First-principles data

Ca2TeI2 (P-3m1) by r2SCAN+rVV10 -> volume 37.0 Å³/atom
MoNi2Si3 (Pmc21) by PBEsol -> volume 12.7 Å³/atom
Pb2GdTaO6 (C2/m, #12) by r2SCAN -> volume 14.7 Å³/atom
Ti3NiIr2Al3 (P-62m) by r2SCAN -> volume 14.7 Å³/atom
Mn3Cr2Fe3Co3Si5 (R3m, #160) by PBEsol (remark: doubtful) -> volume 10.7 Å³/atom
NaCaPuF6 (P3, #143) by r2SCAN -> volume 13.0 Å³/atom
C12H16MoO7P (P-1, #2) by r2SCAN+rVV10 -> volume 9.4 Å³/atom
ZrRuTe (F-43m, #216) by r2SCAN -> volume 20.8 Å³/atom